Computed values

Compound	Space group	Method	Sommerfeld coefficient γ [mJ/(mol K²)]
TiPd7Cu4	P-3m1	PBEsol+DMFT	13.04
RuCo5	P-62m	PBEsol+DMFT	45.258